DFT results

1. LaAu2Si2 (space group I4/mmm), element: Au: r²SCAN, harmonic ratio of the lowest phonon gap's upper edge to its lower (1 if there is no gap) by r2SCAN 1.09, zero-point energy by r2SCAN 29.0 meV per atom, vibrational entropy at 298 K by r2SCAN 193.5 J/(mol K), mean frequency of Au's vibrations by r2SCAN 69 cm⁻¹, mean force constant of Au by r2SCAN 71 N/m, root-mean-square displacement of Au along one axis at 0 K by r2SCAN 0.0372 Å
2. hexagonal K3Bi (space group P63/mmc): r²SCAN+rVV10, quasi-harmonic to first order, at constant pressure, with the electrons' part, if any heat capacity at constant pressure at 300 K by r2SCAN 100.8 J/(mol K)
3. NaHgI (space group I4/mmm): r²SCAN+rVV10 energy above hull 103 meV/atom, cohesive energy 1.99 eV/atom, states at Fermi level 0.06 per eV per atom, unenhanced Sommerfeld coefficient 0.45 mJ/(mol K²), density 6.16 g/cm³, formation energy with spin-orbit coupling -0.856 eV/atom
4. La2Au3Si (space group Fmmm): r2SCAN energy above hull 15 meV/atom, cohesive energy 4.70 eV/atom, states at Fermi level 0.56 per eV per atom, unenhanced Sommerfeld coefficient 7.98 mJ/(mol K²), density 10.4 g/cm³, formation energy with spin-orbit coupling -0.922 eV/atom
5. zinc-blende GaSb (space group F-43m): r²SCAN+rVV10 isochoric heat capacity (50 K) 18.0 J/(mol K), isochoric heat capacity (100 K) 34.0 J/(mol K), isochoric heat capacity (200 K) 44.8 J/(mol K), isochoric heat capacity (298 K) 47.4 J/(mol K), isochoric heat capacity (600 K) 49.2 J/(mol K), isochoric heat capacity (1000 K) 49.6 J/(mol K); vs experiment: heat capacity = 48.6 J/(mol K) (zincblende, single crystal, 298 K)
6. Ni2Ge (space group P21/m): r²SCAN, harmonic, at constant volume harmonic heat capacity at 298 K by r2SCAN 69.3 J/(mol K)
7. Co2AlSi2 (space group P-3m1): PBEsol+DMFT electronic heat capacity coefficient γ 3.970 mJ/(mol K²)
8. SrCo2Ga2 (space group I4/mmm), (100) surface, 4.1 Å thick layer: PBEsol+DMFT electronic heat capacity coefficient γ 48.605 mJ/(mol K²)
9. L21 YbAu2In: r2SCAN energy above hull 8 meV/atom, cohesive energy 3.53 eV/atom, states at Fermi level 0.69 per eV per atom, unenhanced Sommerfeld coefficient 6.48 mJ/(mol K²), density 13.52 g/cm³, formation energy with spin-orbit coupling -0.727 eV/atom
10. Ce3Ru2In3 (space group C2/m): r2SCAN energy above hull 1 meV/atom, cohesive energy 4.58 eV/atom, states at Fermi level 0.68 per eV per atom, unenhanced Sommerfeld coefficient 12.72 mJ/(mol K²), density 8.14 g/cm³
11. Pt5Ag2ZnB2 (space group P4/mbm): r2SCAN energy above hull 52 meV/atom, cohesive energy 5.05 eV/atom, states at Fermi level 0.27 per eV per atom, unenhanced Sommerfeld coefficient 6.4 mJ/(mol K²), density 15.37 g/cm³, formation energy with spin-orbit coupling -0.223 eV/atom
12. LaMnFeGe2 (space group I-4m2): r2SCAN energy above hull 37 meV/atom, cohesive energy 4.45 eV/atom, states at Fermi level 0.20 per eV per atom, unenhanced Sommerfeld coefficient 2.40 mJ/(mol K²), density 6.93 g/cm³
13. MoZrCN (space group P4mm): PBEsol+DMFT electronic heat capacity coefficient γ 6.572 mJ/(mol K²)
14. TiMoPt4Ag2 (space group P-4m2), keeping the TiMoCo4Ag2 lattice: PBEsol+DMFT electronic heat capacity coefficient γ 29.936 mJ/(mol K²)
15. Cr8O21 (space group P1): harmonic phonons (r²SCAN+U, with PBEsol+U's Born charges) ratio of the lowest phonon gap's upper edge to its lower (1 if there is no gap) by r2SCAN+U 1.06, zero-point energy by r2SCAN+U 80.6 meV per atom, vibrational entropy at 298 K by r2SCAN+U 589 J/(mol K), harmonic heat capacity at 298 K by r2SCAN+U 505 J/(mol K), harmonic heat capacity per volume at 298 K by r2SCAN+U 2.06 MJ/(m³·K); vs experiment: Cr8O21 (P-1): standard entropy = 512.96 J/(mol K) (298 K)
16. KSrMnBr6 (space group P-31c): r²SCAN+U+rVV10 energy above hull 116 meV/atom, states at Fermi level 1.13 per eV per atom, unenhanced Sommerfeld coefficient 24.03 mJ/(mol K²), density 3.58 g/cm³